Crystal  Space group  Method  Calculated VBM–CBM gap [eV]
BaLa$_{4}$Co$_{5}$O$_{15}$  P-1  HSE06 hybrid DFT  1.5